Computed values

Th2ReTcAl2 in C2/m / r2SCAN+rVV10 / unit-cell volume (Z = 2) 236.9 Å³ / volume per atom 19.74 Å³
Na5Ba2LaO6 in Cm / DFT (r2SCAN) / unit cell volume 483.8 Å³ / number of atoms in the cell 28
Er8AuAl7O24 in P-1 / r2SCAN0 / volume of the conventional unit cell 409.2 Å³ / number of formula units Z 1
As2SeTe2 in R-3m / PBE+D4 / cell volume (hexagonal axes, Z = 3) 387.5 Å³ / volume per atom 25.83 Å³
zinc-blende ZnSe in F-43m / LAK / cell volume (Z = 4) 190.0 Å³ / volume per atom 23.75 Å³
Zr2N2Te in P-3m1 / DFT (PBEsol) / conventional cell volume 81.76 Å³ / number of atoms in the cell 5
Bi2Ti2O7 in P212121 / DFT (r2SCAN) / unit cell volume (44 atoms) 571.6 Å³
NaHg6Tl in P4/mmm / DFT (r2SCAN) / volume of the unit cell (Z = 1) 208.6 Å³
B1 caesium iodide / PBE+D3(BJ)+SOC / unit-cell volume 455.7 Å³ / number of atoms in the cell 8 / volume per atom 56.96 Å³
Hf3Zr in P-6m2 / DFT (r2SCAN) / cell volume V 90.56 Å³ / number of formula units Z 1
CsRbO2 in Imm2 / MACE-MPA-0 (machine-learned potential) / unit cell volume 207.6 Å³ / number of formula units Z 2 / volume per atom 25.95 Å³
Pb2YSbO6 in C2/m / DFT (r2SCAN) / conventional cell volume 286.8 Å³ / number of atoms in the cell 20 / volume per atom 14.34 Å³
HfPd6In in P4/mmm / r2SCAN+SOC / unit cell volume (Z = 1) 127.1 Å³
SrScPd2Al4 in Amm2 / DFT (r2SCAN) / volume of the unit cell (16 atoms) 309.3 Å³ / volume per atom 19.33 Å³
In3GaO6 in R3 / DFT (PBE) / unit cell volume (hexagonal axes) 371.2 Å³ / number of formula units Z 3
CoIrNi4Zn2C2 in I4/mmm / hybrid DFT (HSE06) / unit cell volume 216.2 Å³ / number of atoms in the cell 20
Pd3Se4 in C2/m / DFT (r2SCAN) / volume of the unit cell (Z = 2) 276.0 Å³
In3NP2 in C222 / hybrid DFT (HSE06) / volume of the unit cell 522.6 Å³ / number of formula units Z 4
Ga2SeS in C2/m / PET-MAD-S 1.6+D3(BJ) (machine-learned potential) / volume of the conventional unit cell 735.0 Å³ / number of formula units Z 8
Ti2Sb in I4/mmm / DFT (r2SCAN) / unit cell volume (Z = 4) 226.8 Å³
CoMnTe6 in R-3 / DFT (r2SCAN) / unit-cell volume (hexagonal axes) 632.2 Å³ / number of atoms in the cell 24
ordered In0.75Al0.25Sb in Amm2 / DFT (r2SCAN) / volume of the unit cell 538.6 Å³ / number of atoms in the cell 16 / volume per atom 33.66 Å³
Sc4ZrTi2N8 in Immm / DFT (r2SCAN) / unit cell volume 344.1 Å³ / number of atoms in the cell 30
Pb4CdS5 in R-3m / PET-MAD-S 1.6 (machine-learned potential) / unit cell volume (hexagonal axes) 759.7 Å³ / number of atoms in the cell 30 / volume per atom 25.32 Å³
ZnAl2SiN4 in Pmn21 / hybrid DFT (HSE06) / volume of the conventional unit cell 165.4 Å³ / number of formula units Z 2
LuYFe4 in F-43m / DFT (r2SCAN) / volume of the unit cell (24 atoms) 387.1 Å³
CaNi5 in P6/mmm / PET-OMat-S (machine-learned potential) / unit cell volume (Z = 1) 81.86 Å³
Cs2Li4BrCl5 in I-42m / DFT (LDA) / conventional cell volume (24 atoms) 571.4 Å³ / volume per atom 23.81 Å³
CeLiGe in P63/mmc / hybrid DFT (HSE06) (remark: doubtful: the run may have ended in a false, metastable or unconverged electronic or spin state) / cell volume 127.9 Å³ / number of formula units Z 2
RuCo3Al4 in P4/mmm / hybrid DFT (HSE06) / volume of the unit cell 93.50 Å³ / number of atoms in the cell 8
HfZn4P4 in P-3m1 / r2SCAN+rVV10 / volume of the conventional unit cell 165.3 Å³ / number of formula units Z 1 / volume per atom 18.37 Å³
WVC in Pna21 / PET-OMat-S (machine-learned potential) / cell volume 141.7 Å³ / number of formula units Z 4